{"compound": "Ga2 Hf1 Pd8", "space_group": "No. 12", "method": "r²SCAN", "reflectance (λ = 450 nm) [%]": 53, "reflectance (λ = 550 nm) [%]": 54, "reflectance (λ = 633 nm) [%]": 54, "reflectance (λ = 650 nm) [%]": 55}